Computed values

Calculations on GaRuO4 (gallium ruthenium oxide) in P21/c, No. 14 with r2SCAN meta-GGA yield an AFM ordering temperature (T_N) of 242 K, a mean-field ordering temperature of 419 K, a Weiss constant θ of -460 K, a total magnon bandwidth W_mag of 97 meV, a largest spin-wave velocity of 40 km/s and a min. magnon speed of 9.4 km/s.